First-principles data

r2SCAN run on Nb₂S₂Ta₃ (I4/mmm) finished: volumetric mass density = 10.82 g/cm³, energy relative to the most stable decomposition products = -6 meV/atom, E_coh per atom = 6.76 eV atom⁻¹, density of states at the Fermi energy = 0.44 per eV per atom
r2SCAN run on GeP₂Pd₈ (C2/m) finished: theoretical band gap = 0.00 eV
PET-OMat-S (machine-learned potential) run on AgCu₂Sn₄ (R3̄m) finished: bulk elastic modulus = 60 GPa
r2SCAN run on Ti2Co4Ga3 (P-3m1) finished: magnetic moment at the Ti site = -0.12 Bohr magnetons
r2SCAN+rVV10 run on FrAs4O6At (P6/mmm) finished: E_form = -1.38 eV atom⁻¹
r2SCAN run on CdO₆PuSc (P3̄1c) finished: theoretical band gap = 1.60 eV
r2SCAN run on AuPt₂Sb₂Sc₃Sn (P3m1), (101̄1) facet (remark: may be polar) finished: specific surface energy = 1.43 J/m²
r2SCAN+U shifted to the HSE06 gap run on KNiO₄P (Pna2₁) finished: refractive index in the long-wavelength limit = 1.62, high-frequency relative permittivity = 2.61, real part of the complex refractive index at 589 nm = 1.63, long-wavelength Δn = 0.031, Δn at 589 nm = 0.035, Abbe value = 52
r2SCAN+U and HSE06 run on SnV3O8 (Cm) (remark: signs depend on the cell's orientation) finished: piezoelectric stress constant (e31) = -0.48 C/m2, piezoelectric stress constant (e32) = -0.73 C/m2, piezoelectric stress constant (e33) = -0.80 C/m2, piezoelectric stress constant (e35) = 0.01 C/m2
r2SCAN+D4 run on Bi (P3̄m1), NM calculation finished: volumetric mass density = 9.52 g/cm³, density of states at the Fermi energy = 0.114 per eV per atom [expt.: Bi (R-3m): density 9747 kg/m³, or 9.747 g/cm³]
r2SCAN+rVV10 run on Br₅Ce₄Mn (C2/m) finished: shortest Ce–Mn bond length = 2.41 Å, shortest Ce–Br bond length = 2.96 Å
r2SCAN+U run on Br₃Np (P6₃/m) finished: valence band edge splitting ΔE_v between spin channels = 0.79 eV, opposite-spin CBM relative to the overall CBM = 0.73 eV
r2SCAN run on brannerite-type CdO₆V₂, calculated at 300 K finished: frequency at which the normalised accumulated lattice thermal conductivity reaches 50% = 91 1/cm, frequency at which the normalised accumulated lattice thermal conductivity reaches 90% = 484 1/cm
vdW-DF-cx run on rutile VO2 (P42/mnm) finished: lowest zone-centre optic mode frequency (negative when imaginary) = -188.1 1/cm
r2SCAN with HSE06 band edges run on La₂O₆TiZn (P2₁/c), substitutional Mg impurity at the La site finished: (+/-) transition level above the valence band = 0.61 eV, (+/-) transition level below the conduction band = 4.07 eV
r2SCAN with HSE06 band edges run on HfW₂/GaP(001) stack (remark: this method failed its lab check) finished: Schottky barrier height for electrons = 1.01 eV, Schottky barrier height for holes = 1.23 eV
r2SCAN run on Ba₂O₆RhRu (C2/m) finished: electron DOS mass m_de = 6.5 m₀, conduction band effective density of states N_c at room temperature = 4.2e+20 per cm³, CB1–CB2 separation within the CBM spin channel = 0.04 eV, energy separation to the opposite-spin conduction band minimum = 0.37 eV, effective mass (holes) = 1.6 m₀, density of states effective mass of holes = 1.4 m₀
r2SCAN run on Ga₆LaRh (P4/mmm) finished: elastic tensor component C11 = 154 GPa, elastic tensor component C12 = 52.8 GPa, elastic tensor component C13 = 70.0 GPa, elastic tensor component C33 = 148 GPa, elastic tensor component C44 = 38.4 GPa, elastic tensor component C66 = 37.7 GPa
HSE06 run on NiCr2S4 (C2/m) finished: theoretical band gap = 1.58 eV
r2SCAN+rVV10 run on C₇H₉CuIN (C2/c) finished: shortest H–C bond length = 1.09 Å, shortest N–C bond length = 1.34 Å, nearest-neighbour spacing d(C–C) = 1.39 Å, shortest N–Cu bond length = 2.00 Å, shortest Cu–I bond length = 2.62 Å
r2SCAN run on NaO₄Pd₃ (Pm3̄n) finished: Pd 4d orbital occupancy per atom = 8.4, Pd 4d-band center vs. E_F (occupied states) = -2.96 eV, O 2p orbital occupancy per atom = 4.9, O 2p-band center vs. E_F (occupied states) = -3.86 eV
PBEsol run on BiNa₃O₉Ta₂ (P3̄m1) finished: E_form = -2.13 eV atom⁻¹
r2SCAN run on HfPt₆Y (Cmmm), ordered Cmmm structure finished: E_form = -1.13 eV atom⁻¹
r2SCAN run on BeCa₃O (Pm3̄m) finished: volumetric mass density = 2.23 g/cm³, energy relative to the most stable decomposition products = 242 meV/atom, E_coh per atom = 3.65 eV atom⁻¹, density of states at the Fermi energy = 0.58 per eV per atom